AsSI (C2/m)
functional: HSE06+D3(BJ)
lowest zone-centre optic mode frequency (negative when imaginary): -80.78 cm-1

NaCuC2 (sodium copper carbide) (P4/mmm, No. 123), under biaxial strain of -2% in the (110) plane
functional: DFT (r2SCAN)
lowest zone-centre optic mode frequency (negative when imaginary): 99.67 cm-1